Calculated properties

Task: estimate the r2SCAN+U result for GaCrV2O6 (R3).
Answer: unit-cell volume (hexagonal axes, Z = 3) 298.5 Å³ and volume per atom 9.950 Å³

Task: estimate the r2SCAN+rVV10 result for ThBrCl3 (Cmcm, orthorhombic).
Answer: unit-cell volume 657.6 Å³ and number of atoms in the cell 20

Q: What does revTPSS give for GaIr2Ca2Si (P4mm, tetragonal)?
A: The unit-cell volume is 121.1 Å³ and the number of atoms in the cell is 6.

Q: What does DFT (PBEsol) give for NbMo (C2/m)?
A: The unit-cell volume (12 atoms) is 195.8 Å³ and the volume per atom is 16.31 Å³.

Q: What does r2SCAN meta-GGA give for Sn4ZnMg3Ba2 (P-4m2, tetragonal)?
A: The unit-cell volume is 283.2 Å³ and the number of formula units Z is 1.

Task: estimate the PET-OMAD-S (machine-learned potential) result for SnZnSb2 (I-42d, tetragonal).
Answer: unit-cell volume 495.1 Å³ and number of formula units Z 4

Task: estimate the r2SCAN+rVV10 result for K2CsAs7P4 (P21/c, monoclinic).
Answer: unit-cell volume (56 atoms) 1655 Å³

Q: What does DFT (PBEsol) give for Ti4BN3 (R-3m)?
A: The unit-cell volume (hexagonal axes) is 233.3 Å³ and the number of formula units Z is 3.

Q: What does PET-OMat-S (machine-learned potential) give for Ga2Pb (I4/mmm, tetragonal)?
A: The unit-cell volume (Z = 2) is 141.9 Å³.

Task: estimate the optB86b-vdW result for Sb2S (P-3m1).
Answer: unit-cell volume (Z = 3) 243.7 Å³

Q: What does DFT-LDA give for Pb2OS (R-3m, rhombohedral)?
A: The unit-cell volume (hexagonal axes, 12 atoms) is 244.3 Å³ and the volume per atom is 20.36 Å³.

Q: What does r2SCAN meta-GGA give for Sc5Sb4S (Immm, orthorhombic)?
A: The unit-cell volume (Z = 2) is 480.2 Å³.

Q: What does r2SCAN meta-GGA give for WTaSi2C4 (P3m1, trigonal)?
A: The unit-cell volume (Z = 1) is 95.29 Å³ and the volume per atom is 11.91 Å³.

Task: estimate the DFT (PBEsol) result for CaF2-type Ga2Pt.
Answer: unit-cell volume 207.5 Å³, number of atoms in the cell 12 and volume per atom 17.29 Å³

Q: What does r2SCAN meta-GGA give for rutile CrO2 (P42/mnm, tetragonal)?
A: The unit-cell volume (Z = 2) is 56.46 Å³ and the volume per atom is 9.410 Å³.

Task: estimate the vdW-DF-C09 result for Ga5IrY (P4/mmm, tetragonal).
Answer: unit-cell volume (Z = 1) 127.0 Å³

Task: estimate the r2SCAN meta-GGA result for CrNa2O4 (Cmcm, orthorhombic).
Answer: unit-cell volume (28 atoms) 378.6 Å³

Task: estimate the MACE-MPA-0 (machine-learned potential) result for Au8W (I4/mmm, tetragonal) (remark: doubtful: it relaxed to a cell whose proportions differ from the given one's by over 8%).
Answer: unit-cell volume (Z = 2) 320.2 Å³ and volume per atom 17.79 Å³

Q: What does rev-vdW-DF2 give for SnC (R3m, rhombohedral)?
A: The unit-cell volume (hexagonal axes, Z = 6) is 208.7 Å³ and the volume per atom is 17.39 Å³.

Task: estimate the r2SCAN meta-GGA result for HgF (I4/mmm, tetragonal).
Answer: unit-cell volume 148.0 Å³ and number of atoms in the cell 8

Task: estimate the WC result for LiScSeTe (P3m1).
Answer: unit-cell volume 99.80 Å³ and number of formula units Z 1

Task: estimate the HSE06+D3 result for Y2SiCl2 (R-3m, rhombohedral).
Answer: unit-cell volume (hexagonal axes) 377.4 Å³ and number of formula units Z 3

Task: estimate the r2SCAN meta-GGA result for Pt3Ru3Nb2 (Pmmm, orthorhombic).
Answer: unit-cell volume 119.4 Å³ and number of atoms in the cell 8

Q: What does DFT (PBEsol) give for InAl5P2BiAs3 (P1, triclinic)?
A: The unit-cell volume (Z = 2) is 578.7 Å³ and the volume per atom is 24.11 Å³.

Task: estimate the EAM (force field) result for WFe (Pm-3m, cubic).
Answer: unit-cell volume 27.04 Å³ and number of atoms in the cell 2

Q: What does DFT (PBEsol) give for Y2C (P-3m1, trigonal)?
A: The unit-cell volume (3 atoms) is 67.37 Å³.

Task: estimate the r2SCAN+rVV10 result for Ni7Fe5 (P4/mmm, tetragonal).
Answer: unit-cell volume 131.3 Å³ and number of formula units Z 1

Q: What does DFT (PBEsol) give for NbHfZrN3 (P3m1, trigonal)?
A: The unit-cell volume is 67.33 Å³ and the number of formula units Z is 1.

Task: estimate the r2SCAN meta-GGA result for Ir2NiMg3 (Cmmm, orthorhombic).
Answer: unit-cell volume 173.8 Å³ and number of atoms in the cell 12

Task: estimate the DFT (PBEsol) result for AlZnAg2Te4 (C2, monoclinic).
Answer: unit-cell volume 469.7 Å³, number of formula units Z 2 and volume per atom 29.36 Å³

Q: What does DFT (PBEsol) give for ZnRu2Ca2 (Immm, orthorhombic)?
A: The unit-cell volume is 200.8 Å³, the number of formula units Z is 2 and the volume per atom is 20.08 Å³.

Task: estimate the DFT-LDA result for WTeSe (P63mc, hexagonal).
Answer: unit-cell volume 131.8 Å³ and number of formula units Z 2